* Bi₆Sb₄SeS in #12: r²SCAN+rVV10 calculated band gap 0.00 eV
* ZrSiC₂ in #31, constrained to the TiSiC₂ lattice: HSE06 calculated band gap 1.07 eV
* C₇H₁₀O₅ in #1, pressurized to 4 GPa: HSE06+D3(BJ) calculated band gap 6.40 eV
* Pd4Cu5 in Immm: HSE06 calculated band gap 0.00 eV
* WNiCu₂ in #99: HSE06 calculated band gap 0.00 eV
* LiCaMnF₆ in #15: HSE06 calculated band gap 3.43 eV
* Cs3AcNp2O9 in P-3m1: HSE06 calculated band gap 3.46 eV
* C₁₄H₈S₆ in #14, pressurized to 3 GPa: HSE06+D3(BJ) (remark: doubtful: the cell isn't fully relaxed) calculated band gap 1.42 eV
* RuAsTe in #4: HSE06 calculated band gap 1.50 eV
* BaPr₂NiO₅ in #71: HSE06 (remark: 4f levels left out) calculated band gap 3.49 eV
* Zr₂CoPd in #12: r2SCAN calculated band gap 0.00 eV
* MoCrAs₃ in #12: HSE06 calculated band gap 0.00 eV
* Pd4PtSn10 in R-3m: r2SCAN calculated band gap 0.00 eV
* ZrSnSe3S in Pmn21: HSE06 calculated band gap 0.44 eV
* TlBiTe in Pnma: HSE06 calculated band gap 0.00 eV
* WMoRuCo₅ in #5: HISS calculated band gap 0.00 eV
* ordered WS₀.₅Te₁.₅ in #8: HSE06 calculated band gap 0.76 eV
* CsGaTe₂ in #140: DD-RSH-CAM with spin-orbit coupling calculated band gap 1.86 eV
* Nb₂Co₃Sn, thin film exposing the (101̄0) face, roughly 9 angstroms thick, using the ordered phase's crystallographic axes: PBEsol calculated band gap 0.00 eV
* LiCaUS4 in Imma: r²SCAN+rVV10 calculated band gap 1.15 eV
* CsCaYF₆ in #74: HSE06 calculated band gap 7.97 eV
* CaScLiS₃ in #12: AM05 calculated band gap 1.21 eV
* Ti₄NO in #109, (110) facet, 12.3 Å thick layer: PBEsol calculated band gap 0.00 eV
* RbInI₄O₁₂ in #5, biaxial ε∥ = +0.5%, (001) plane: M06-HF calculated band gap 11.09 eV